Calculated properties

## orthorhombic NbZn5 (space group Cmmm)
DFT-r2SCAN results
reflectivity (450 nm): 46 %
reflectivity (550 nm): 48 %
reflectivity (633 nm): 50 %
reflectivity (650 nm): 49 %

## orthorhombic Mg10Si3O14(OH)4 (space group Pnn2)
DFT-r2SCAN results
E_coh: 5.32 eV per atom

## rhombohedral ordered GaAs0.4Sb0.6 (space group R3m)
DFT-PBEsol results
cell volume per atom: 26.2 Å³/atom

## CaCu2Si2 (space group I4/mmm), at 16 GPa
DFT-PBEsol results
a: 3.824 angstrom
c: 9.562 angstrom
density: 5.304 g cm⁻³
mean nearest-neighbour (NN) spacing: 2.406 angstrom
mean distance between the calcium site and the 16 closest atoms: 2.996 angstrom
observed: CaCu2Si2 (ThCr2Si2 type, I4/mmm) at ambient pressure: a = 4.04, c = 10 Å

## trigonal CaAs2O6 (space group P-31m), (10-10)-oriented surface, 2 O termination above As
DFT-r2SCAN results
O surface-atom displacement along the outward normal, referenced to the slab center: 0.32 angstrom

## PtPdAgSb (space group F-43m)
DFT-HSE06 results
density of states within about 0.2 eV of the Fermi energy: 0.354 states/eV per atom
Fermi-surface average of vF: 8.474 10⁵ m/s
G_Hill: 16.01 GPa
aggregate Young's modulus Y (VRH): 46.29 GPa
single-crystal elastic constant C11: 147.2 GPa
single-crystal elastic constant C12: 140.2 GPa

## In4Sb3P (space group Pmm2)
r²SCAN+rVV10 results
elastic stiffness C11: 87.9 GPa
elastic stiffness C12: 22.7 GPa
elastic stiffness C13: 39.6 GPa
elastic stiffness C22: 89.8 GPa
elastic stiffness C23: 39.7 GPa
elastic stiffness C33: 71.6 GPa

## YOI on MoSeTe
r²SCAN+rVV10 with HSE06 band edges results
electron barrier from the bottom layer into the top layer: 0.951 eV

## BaCF (space group C2/m), +3% shear strain between [100] and [010]
DFT-HSE06 results
calculated minimum vertical band gap: 4.759 eV
elastic strain energy: 1.256 meV atom⁻¹
τ_shear: 0.632 GPa

## tetragonal Ba4HfNb9O18 (space group P4/mmm)
DFT-r2SCAN results
Drude plasma frequency: 2.59 eV
root-mean-square Fermi velocity: 4.94 ×10⁵ m/s
figure of merit ρ0λ: 37.5 ×10⁻¹⁶ Ω m²
minimum unscreened plasma frequency: 0.49 eV
highest plasma frequency ωp in any direction: 3.15 eV
ρ0λ along the best axis: 25.5 ×10⁻¹⁶ Ω m²

## monoclinic MgP4 (space group P21/c)
DFT-HSE06 results
calculated direct gap Eg^dir: 1.29 eV

## triclinic CoAlF6 (space group P-1)
r²SCAN+U results
electron band mass: 47.00 mₑ